DFT results

DFT-PBEsol gives tetragonal Sc2GaAlN4 [#123] a cell volume V of 81.36 Å³ and a number of formula units Z of 1.

DFT-r2SCAN gives monoclinic GaSn2TaO8 [#3] a volume of the conventional unit cell (Z = 1) of 135.2 Å³.

MACE-MPA-0 (machine-learned potential) gives hexagonal CsScS2 [#194] a unit cell volume (Z = 2) of 210.0 Å³ and a volume per atom of 26.24 Å³.

DFT-r2SCAN gives orthorhombic Ba2BiO2(PO4) [#36] a unit cell volume of 727.2 Å³ and a number of formula units Z of 4.

r2SCAN+U gives hexagonal ZnFeInO4 [#187] a unit cell volume of 166.2 Å³, a number of atoms in the cell of 14 and a volume per atom of 11.87 Å³.

DFT (LDA) gives hexagonal NaPbSb [#186] (remark: doubtful: it relaxed to a cell whose proportions differ from the given one's by over 8%) a volume of the conventional unit cell of 180.1 Å³, a number of formula units Z of 2 and a volume per atom of 30.01 Å³.

DFT-PBEsol gives hexagonal NaCuF2 [#194] a unit cell volume of 91.98 Å³ and a number of atoms in the cell of 8.

rVV10 gives VSn2Se6 [P-31m] (remark: not the ground state; doubtful) a conventional cell volume (9 atoms) of 227.9 Å³.